Computed values

Crystal & Space group & Functional & Unit cell volume [Å³] & Number of formula units Z \\
\hline
Ti3SiC & No. 221 & PBEsol & 68.19 & 1 \\